At the r2SCAN+U level, dibarium ferrite in Imma, orthorhombic (300 K) shows a lattice thermal conductivity of 2.0 W/(m·K), a κL (isotopically pure) of 2.0 W/(m·K), a κL at 100 nm grain size of 1.7 W/(m·K), a phonon thermal diffusivity Dph of 0.86 mm²/s, a volumetric specific heat at constant volume of 2.37 MJ/(m³ K) and a heat-capacity-weighted anharmonic linewidth-to-frequency ratio in percent of 7.1.
At the r2SCAN + spin-orbit coupling level, conduction electrons in Sn₃GeO₅ in P2₁, monoclinic shows a Seebeck coefficient S at T = 600 K and doping concentration 1e+18 cm⁻³ of -635 μV K⁻¹, a Seebeck coefficient S at T = 600 K and doping concentration 1e+19 cm⁻³ of -438 μV K⁻¹, a Seebeck coefficient S at T = 600 K and doping concentration 1e+20 cm⁻³ of -247 μV K⁻¹ and a Seebeck coefficient S at T = 600 K and doping concentration 1e+21 cm⁻³ of -100 μV K⁻¹.
According to DFT (r2SCAN), Y₂Ni₃PdGa₄ in P4̄m2, tetragonal has an interband ε2 at 0.5 eV of 92, an interband ε2 at 0.75 eV of 62, an interband ε2 at 1 eV of 42, an interband ε2 at 1.25 eV of 24, an interband ε2 at 1.5 eV of 16 and an interband ε2 at 2 eV of 13.
At the DFT (r2SCAN) level, Na₆SrBi₂Mg₂HgO₁₂ in P2, monoclinic shows a ρ_calc of 5.83 g/cc and a cohesive energy of the solid of 3.88 eV atom⁻¹.
According to DFT (r2SCAN), Ga27As26N in F-43m has a 4p-projected electron count per As site in the occupied bands of 3.6, a mean energy of the filled arsenic 4p states measured from the valence band edge of -3.02 eV, a 2p-projected electron count per N site in the occupied bands of 4.1 and a mean energy of the filled nitrogen 2p states measured from the valence band edge of -4.32 eV.
According to DFT (r2SCAN), half-Heusler LuNiBi in F4̄3m, cubic has a piezoelectric stress coefficient e33 maximized over crystal orientation of 0.29 C m⁻², a maximum longitudinal piezoelectric strain constant of 2.8 pC/N, a maximum shear piezoelectric coefficient d of 4.8 pC/N, a hydrostatic charge coefficient dh (absolute value) of 0.0 pC/N, a largest longitudinal open-circuit electric field per unit uniaxial stress of 12.8 mV m/N and a maximum thickness-mode electromechanical coupling coefficient k_t² of 0.2 %.
At the DFT (r2SCAN) level, the (010) surface of CaGa2O4 in P21/m shows a VBM depth below vacuum of 5.52 eV.
At the rVV10 level, NiO2 in R-3m shows a ΔHf of -0.87 eV atom⁻¹.
According to DFT (PBEsol), Cr₇Ge in Pm3̄, cubic has a softest optical mode frequency at q = 0 (negative if unstable) of 163.5 cm⁻¹.
At the Meep, on r2SCAN level, PrZrIr in Pnma, orthorhombic shows a contrast for dense lines and spaces on the mask of 92.0 % and a two-pitch best-focus delta of the mask of 12.5 nm.
At the DFT (r2SCAN) level, CrSi in P4/nmm shows an intraband plasma frequency of 3.19 eV, a vF,rms of 3.97 ×10⁵ m/s, an electrical resistivity times electron MFP of 19.7 ×10⁻¹⁶ Ω m², a smallest principal plasma frequency of 2.42 eV, an ωp,max of 3.51 eV and a ρλ along the most favorable axis of 16.8 ×10⁻¹⁶ Ω m².
According to r2SCAN with HSE06 band edges, O vacancy in monoclinic LaTaO4 in P21/c (site 4e at 0.16 -0.01 0.14, in the growth that favours it most) (remark: further charges may be stable) has a formation energy in the +2 charge state with the Fermi level at the valence band maximum of -6.49 eV, a formation energy in the +1 charge state with the Fermi level at the valence band maximum of -2.52 eV and a formation energy in the 0 charge state with the Fermi level at the valence band maximum of 1.78 eV.
At the DFT (r2SCAN) level, Sc₁₁Cu₄Al₉ in Cmmm, orthorhombic shows an interband ε2 at 3 eV of 11 and an interband ε2 at 5 eV of 7.8.
At the AFQMC on cohesion (against r2SCAN) level, GeBO2 in C2 shows an auxiliary-field quantum Monte Carlo correction to the cohesive energy of -0.08 eV atom⁻¹.
At the DFT (r2SCAN) level, La₂Ta₂O₅Se₂ in I4/mmm, tetragonal shows a real part of the dielectric function at 633 nm of 2.6 and an imaginary relative permittivity (2nk) at 633 nm of 1.3.
According to DFT (r2SCAN), RbLu(SO4)2 in P2/c has a per-axis rms displacement of Rb atoms from equilibrium at 298 K of 0.136 Å, a per-axis rms displacement of Lu atoms from equilibrium at 298 K of 0.082 Å, a per-axis rms displacement of S atoms from equilibrium at 298 K of 0.085 Å and a per-axis rms displacement of O atoms from equilibrium at 298 K of 0.113 Å.
According to DFT (PBE), PtTe in R3̄m, rhombohedral has a P-wave velocity of 2.69 km s⁻¹, a transverse elastic wave velocity of 1.41 km s⁻¹ and a θ_Debye of 158 K.
At the hybrid DFT (HSE06) level, ErMo(CN)₈·4H₂O in P4/nmm, tetragonal (remark: 4f levels left out) shows a theoretical monolayer band gap of 2.36 eV.
At the r2SCAN+rVV10 level, ordered Cs₀.₅K₀.₅TlBr₂ in P2/m, monoclinic shows an average Cs Bader charge of 0.82 e, an average K Bader charge of 0.85 e, an average Tl Bader charge of 0.68 e and an average Br Bader charge of -0.76 e.
At the r2SCAN+rVV10 level, CaAl2Te4 in P4/nbm shows an average QTAIM atomic volume of Ca of 16.1 Å^3, an average QTAIM atomic volume of Al of 7.9 Å^3 and an average QTAIM atomic volume of Te of 46.1 Å^3.
According to r2SCAN with HSE06's shift, amorphous Zn49Ga25Zr20In6 oxide (remark: a learned potential made the glass) has an optical constant n at 633 nm of 2.005.
At the DFT (r2SCAN) level, Mo₄Zn₅ in I4/mmm, tetragonal shows a Mo 4d partial density of states at the Fermi level per eV per Mo atom of 0.46 and a Zn 3d partial density of states at the Fermi level per eV per Zn atom of 0.009.
At the HSE06 + spin-orbit coupling level, hole carriers in alpha-gold monoselenide in C2/m, monoclinic shows a Seebeck coefficient S at T = 900 K and doping concentration 1e+18 cm⁻³ of -25 μV K⁻¹, a Seebeck coefficient S at T = 900 K and doping concentration 1e+19 cm⁻³ of -25 μV K⁻¹, a Seebeck coefficient S at T = 900 K and doping concentration 1e+20 cm⁻³ of -15 μV K⁻¹ and a Seebeck coefficient S at T = 900 K and doping concentration 1e+21 cm⁻³ of 42 μV K⁻¹.
According to r2SCAN+rVV10, CsAcHfS₄ in P2₁/m, monoclinic has a 3p-projected electron count per S site in the occupied bands of 4.7 and a mean energy of the filled sulfur 3p states measured from the valence band edge of -1.36 eV.